Computed values

Compound & Space group & Case & Method & Remark & Result \\
\hline
Pd4AuIn & C2/m & at 12 GPa & vdW-DF-cx & - & density of states within about 0.2 eV of the Fermi energy 0.458 states/eV per atom \\
β-Al$_{1.25}$In$_{0.25}$Ga$_{0.5}$O$_3$/β-Ga$_{1.75}$In$_{0.25}$O$_3$ interface grown on β-Ga$_2$O$_3$(010) & - & - & a dielectric-dependent hybrid with spin–orbit coupling & this method failed a lab check: barrier for holes & valence-band offset (β-Al1.25In0.25Ga0.5O3 minus β-Ga1.75In0.25O3) -0.101 eV \\
GaUI6 & C2/m & - & r²SCAN+rVV10 & - & mean Bader effective charge Q$_B$ of Ga 0.70 e; mean Bader effective charge Q$_B$ of U 1.94 e; mean Bader effective charge Q$_B$ of I -0.44 e \\
Na3NdSc2Te6 & C2/m & Nd on Na's site, site 2a at 0 0 0, in the growth that favours it most & r²SCAN+rVV10 with HSE06 band edges & further charges may be stable & ΔE$_f$(q = +2) with the Fermi energy at the VBM -2.06 eV; ΔE$_f$(q = +1) with the Fermi energy at the VBM -0.66 eV; ΔE$_f$(q = 0) with the Fermi energy at the VBM 0.83 eV \\